Simulation summary

* AuInSe2 (space group I-42m): r²SCAN+rVV10 square root of the c-axis mean-square displacement (MSD) of Au at 298 K 0.150 Å, rms vibrational amplitude of gold in a direction perpendicular to c at 298 K 0.152 Å, square root of the c-axis mean-square displacement (MSD) of In at 298 K 0.184 Å, rms vibrational amplitude of indium in a direction perpendicular to c at 298 K 0.142 Å, square root of the c-axis mean-square displacement (MSD) of Se at 298 K 0.166 Å, rms vibrational amplitude of selenium in a direction perpendicular to c at 298 K 0.141 Å
* Ca5Te4S (space group Immm): r²SCAN+SOC intrinsic σ/τ along the a axis at 900 K 0.00031 ×10¹⁸ per Ω m s, b-axis electrical conductivity per relaxation time σ/τ of the undoped material at 900 K 0.00025 ×10¹⁸ per Ω m s, σ_cc/τ at zero doping and T = 900 K 0.00016 ×10¹⁸ per Ω m s
* SrPt3Ga2 (space group P6/mmm): HSE heat of formation -1.01 eV per atom
* Pt2Mo-type VNi2 (space group Immm): GGA-PBEsol DOS near E_F (about ±0.2 eV) 0.856 states/eV per atom, mean magnitude of the group velocity on the Fermi surface 3.492 10⁵ m/s
* CoNi12Sb3 (space group P4/mmm): r²SCAN heat of formation -0.05 eV per atom
* LuGeSi (space group Cmcm): r²SCAN elastic Debye temperature θ_D 336.9 K
* Sn3S2Cl2 (space group C2/m): HSE calculated VBM–CBM gap 1.34 eV
* Sc3CoPt2 (space group Cmmm): r²SCAN NN Sc–Co separation 2.76 Å, NN Sc–Pt separation 2.80 Å
* ScIn2Al (space group I-4m2): LDA heat of formation -0.34 eV per atom
* V2PdPt3(0 0 1) slab (space group Pmm2), terminated by Pt over V and, on the other side, terminated by Pt over V, Pt and Pd: r²SCAN mean surface energy γ 2.10 J m⁻², average isotropic surface stress (positive = tensile) 3.1 N/m
* SrGa2Se4(0 1 0) slab (space group Cccm), terminated by a half layer of Sr over Se, from the bulk band edges: r²SCAN+rVV10 surface ionization energy 4.40 eV
* BiP3O9 (space group C222_1): HSE electronic part of the relative permittivity (ε_el) 2.91, refraction index 1.71, birefringence 0.034, R (below E_g) 0.068, α_e 16.2 Å³ per formula unit